| formula | symmetry | system | functional | remark | result |
|---|---|---|---|---|---|
| La5SeP4 | R-3m | - | r2SCAN meta-GGA | - | calculated band gap 0.0 eV |
| BaYPd2In4 | Amm2 | - | r2SCAN meta-GGA | - | nearest neighbours (Pd–In) 2.75 Å; nearest neighbours (Ba–Pd) 2.99 Å; nearest neighbours (Y–Pd) 3.01 Å |
| monoclinic Cd<sub>2</sub>ZnTe<sub>3</sub> | Cc | (010) surface plane, terminated by CdZnTe<sub>2</sub> over Te, from the bulk band edges | r²SCAN+rVV10 | - | surface ionization energy 5.5 eV |
| NbV2Se4 | C2/m | - | r2SCAN meta-GGA | - | elastic constant (C44) 53.7 GPa; elastic constant (C55) 54.7 GPa; elastic constant (C66) 57.4 GPa; elastic constant (C15) -0.8 GPa; elastic constant (C25) 11.6 GPa; elastic constant (C35) 21.6 GPa |
| SrB2S4 | P21/c | - | HSE06 hybrid DFT | - | calculated band gap 3.8 eV |
| tetragonal LiBaTe<sub>2</sub> | P4/nmm | - | r²SCAN+rVV10 | - | permittivity at 633 nm (ε1) 1.7; permittivity at 633 nm (ε2) 0.93 |
| tetragonal BaPr<sub>2</sub>CoS<sub>5</sub> | I4/mcm | - | r2SCAN meta-GGA | - | net moment without 4f moments 0.00 μB per formula unit |
| a-Si<sub>3</sub>N<sub>4</sub> | - | In<sub>Si</sub> center, ⟨…⟩ over sites | HSE06 hybrid DFT | this method missed its lab check in oxides; a learned potential made the glass; only 2 of 6 sites gave a value | vertical level above valence band (charge 0 to -1) 2.33 eV; vertical level below conduction band (charge 0 to -1) 1.82 eV; vertical level above valence band (charge -2 to -1) 1.78 eV; vertical level below conduction band (charge -2 to -1) 2.38 eV; vertical level above valence band (charge -2 to -3) 4.27 eV; vertical level below conduction band (charge -2 to -3) -0.11 eV |
| Ba4O3F2 | C2/m | - | r2SCAN meta-GGA | - | rms displacement along one axis at 298 K (Ba) 0.107 Å; rms displacement along one axis at 298 K (O) 0.117 Å; rms displacement along one axis at 298 K (F) 0.127 Å |
| W(110) in contact with scheelite-structured LiYF<sub>4</sub>(112) | - | - | r²SCAN+rVV10 | - | spacing 2.04 Å |
| monoclinic Y<sub>2</sub>VO<sub>5</sub> | C2/c | - | r²SCAN+U shifted to the HSE06 gap | - | refractive index at long wavelengths 1.93; electronic permittivity 3.71; refractive index at 589 nm 1.97; birefringence at long wavelengths 0.074; birefringence at 589 nm 0.078; Abbe number 29 |
| monoclinic hafnium titanate | P2/c | free holes | r²SCAN+SOC | - | highest power factor over relaxation time (300 K) 14 ×10¹⁰ W/(m K² s); highest power factor over relaxation time (600 K) 39 ×10¹⁰ W/(m K² s); highest power factor over relaxation time (900 K) 54 ×10¹⁰ W/(m K² s) |
| rhombohedral Zr<sub>2</sub>AuAl<sub>3</sub> | R-3m | Va<sub>Au</sub> (q = 0) center, 48-site supercell, all Δμ = 0 relative to the elemental phases | DFT (PBEsol) | - | formation energy 3.0 eV |
| tetragonal barium hydride chloride | P4/nmm | free holes | HSE06+SOC | - | Seebeck coefficient at 300 K (doping 1e+18 per cm³) 666 μV/K; Seebeck coefficient at 300 K (doping 1e+19 per cm³) 468 μV/K; Seebeck coefficient at 300 K (doping 1e+20 per cm³) 273 μV/K; Seebeck coefficient at 300 K (doping 1e+21 per cm³) 106 μV/K |
| trigonal Ta<sub>2</sub>Pd<sub>2</sub>C | P-3m1 | (0001) surface plane | r2SCAN meta-GGA | - | surface energy 1.1 J/m² |
| PbSe(111)/Li<sub>3</sub>P(10-10) interface | - | - | r²SCAN+rVV10 with HSE06 band edges | - | valence offset (film less substrate) 0.54 eV |
| NiCoV4O12 | P1 | - | HSE06 hybrid DFT | - | calculated band gap 3.2 eV |
| rhombohedral Y<sub>3</sub>Pt<sub>4</sub>Ge<sub>13</sub> | R3c | - | r2SCAN meta-GGA | - | electrons per atom (filled shells, Y 4d) 2.1; band centre from the Fermi level (filled shells, Y 4d) -3.83 eV; electrons per atom (filled shells, Pt 5d) 8.9; band centre from the Fermi level (filled shells, Pt 5d) -4.69 eV; electrons per atom (filled shells, Ge 4s) 1.5; band centre from the Fermi level (filled shells, Ge 4s) -8.85 eV |
| tetragonal Sr<sub>2</sub>Pd<sub>3</sub>CuSn<sub>4</sub> | P-4m2 | (001) surface plane, terminated by Pd over 2 Sn | r2SCAN meta-GGA | - | work function 4.4 eV |
| orthorhombic Cu<sub>2</sub>InAlSe<sub>4</sub> | Aem2 | - | r2SCAN meta-GGA | - | lattice constant a 8.073 Å; lattice constant b 8.094 Å; lattice constant c 11.33 Å; density 5.246 g/cm³; mean distance to the nearest neighbour 2.422 Å |
| tetragonal Pd<sub>6</sub>AlSn | P4/mmm | - | r2SCAN meta-GGA | - | unscreened plasma energy of free electrons 4.16 eV; least unscreened plasma energy over polarisations 4.08 eV; plasmonic quality −ε1/ε2 at 633 nm 0.11; sunlight absorbed by an opaque piece 38 %; daylight through a 10 nm film 15 %; width of hyperbolic range 0.00 eV |
| orthorhombic Ti<sub>2</sub>CuSi<sub>4</sub> | Cmcm | - | DFT (PBEsol) | - | formation energy -0.6 eV per atom |
| trigonal Sc<sub>2</sub>In<sub>4</sub>O<sub>9</sub> | P-3c1 | electrons in the conduction band | r²SCAN+SOC | - | Seebeck coefficient at 300 K (doping 1e+18 per cm³) -349 μV/K; Seebeck coefficient at 300 K (doping 1e+19 per cm³) -164 μV/K; Seebeck coefficient at 300 K (doping 1e+20 per cm³) -50 μV/K |
| trigonal MoIr<sub>2</sub>Si<sub>2</sub> | P-3m1 | - | HSE06 hybrid DFT | - | lowest optical phonon at the zone centre (negative if imaginary) 96.89 cm⁻¹ |
| cubic Mg<sub>6</sub>NiO<sub>8</sub> | Fm-3m | Va<sub>Ni</sub> (q = 0) center, under nickel-rich conditions | r²SCAN+U | - | change of net moment 4 μB |
| trigonal LiRaGaF<sub>6</sub> | P312 | - | r2SCAN meta-GGA | - | energy above hull 23 meV/atom; cohesive energy 4.64 eV/atom; density 5.09 g/cm³; formation energy with spin-orbit coupling -3.402 eV/atom |
| cubic Ta<sub>3</sub>CoAl<sub>2</sub>C | Fd-3m | - | PBEsol+DMFT at 600 K with a fixed double counting, paramagnetic | - | paramagnet's gap by DMFT 0.0 eV; mass enhancement by DMFT 1.16; electronic heat capacity coefficient γ by DMFT, per formula unit 8.0 mJ/(mol K²); largest instantaneous local moment along one axis by DMFT 1.42 μB; paramagnet's largest lasting local moment along one axis by DMFT 0.15 μB |
| orthorhombic NiAl<sub>6</sub> | Cmcm | - | r2SCAN meta-GGA | - | states at the Fermi level 0.40 per eV per atom |
| amorphous tantalum silicon oxide (Si/(Ta+Si) = 0.33) | - | - | r²SCAN+rVV10 | a learned potential made the glass | density 5.79 g/cm³ |
| orthorhombic Ca<sub>2</sub>Pt<sub>5</sub>Si<sub>3</sub> | Ibam | - | r2SCAN meta-GGA | - | electrons per atom (filled shells, Pt 5d) 9.1; band centre from the Fermi level (filled shells, Pt 5d) -4.12 eV; electrons per atom (filled shells, Si 3p) 3.0; band centre from the Fermi level (filled shells, Si 3p) -4.41 eV |
| orthorhombic CrSn<sub>2</sub>Se<sub>4</sub> | Pbam | - | r2SCAN meta-GGA | - | resistivity times mean free path along worst axis 77.8 ×10⁻¹⁶ Ω m²; spin polarisation of current -6 % |
| L21 Co<sub>2</sub>TiAl | - | (331) surface plane | r2SCAN meta-GGA | - | surface energy 2.8 J/m² |